Q: What does r2SCAN+rVV10 give for Te3SeO8 in P-1?
A: The electron affinity EEA of the free-standing monolayer is 3.06 eV, the monolayer thickness t (top to bottom atomic plane) is 9.58 Å, the stacking period per layer in the parent crystal is 11.17 Å and the shortest interatomic distance between layers is 3.06 Å.